Simulation summary

tetragonal CuIn5Te8 (#111), at 300 K | r²SCAN+rVV10 | lattice thermal conductivity within one 100 nm grain (a) 1.6 W/(m K) | lattice thermal conductivity within one 100 nm grain (b) 1.6 W/(m K) | lattice thermal conductivity within one 100 nm grain (c) 1.2 W/(m K)